[r²SCAN] V4Ru8Ga3Si (Pmmm), -2% uniaxial strain along [010]: longest distance from Si to its first shell of neighbours = 2.559 Å, mean transverse strain = 0.610 %